Compound  Symmetry  Method  Result
triclinic Cu1 Ga1 Hg2 S2 Se2  P1  vdW-DF-cx  unit cell volume 191.6 Å³; number of formula units Z 1
BaCu2Ga5  Immm  PBEsol  unit cell volume (16 atoms) 292.3 Å³
Lu3SbO7  Cmcm  r²SCAN  unit cell volume (44 atoms) 554.8 Å³
cubic Fe4 Nb1 Sc1  F4̄3m  r²SCAN  unit cell volume (Z = 4) 338.2 Å³; volume per atom 14.09 Å³